- MgZnSSe (space group #160): PET-MAD-S 1.6 (machine-learned potential) volume of the conventional unit cell (hexagonal axes) 220.3 Å³, number of atoms in the cell 12
- Hg2Zn3Se4Te (space group #160): BEEF-vdW cell volume V (hexagonal axes) 850.5 Å³, number of atoms in the cell 30, volume per atom 28.35 Å³